Formula & Symmetry & Theory & Result \\
\hline
defect stannite ZnIn$_2$Se$_4$ & - & LDA & volume of the unit cell (Z = 2) 362.3 Å³; volume per atom 25.88 Å³ \\
Sr$_{11}$Ge$_4$N$_6$ & #125 & r2SCAN & unit cell volume (Z = 2) 992.9 Å³ \\
Ti2Ni2InBi & I-42d & r2SCAN & conventional cell volume (Z = 4) 426.8 Å³ \\
iridarsenite (IrAs$_2$) & #14 & PET-OMat-S (machine-learned potential) & unit cell volume (12 atoms) 216.7 Å³; volume per atom 18.06 Å³ \\
MgGa$_2$GeN$_4$ & #121 & PBEsol & unit-cell volume (Z = 2) 184.6 Å³ \\
In$_3$Ga$_3$S$_3$TeSe$_2$ & #157 & vdW-DF3-opt1 & unit-cell volume 313.1 Å³; number of atoms in the cell 12 \\
NaBF$_4$ & #31 & HSE06 & volume of the unit cell (Z = 2) 152.0 Å³; volume per atom 12.67 Å³ \\
In-Ag-Zn compound In$_2$AgZn & #6 & r2SCAN & conventional cell volume 83.57 Å³; number of formula units Z 1 \\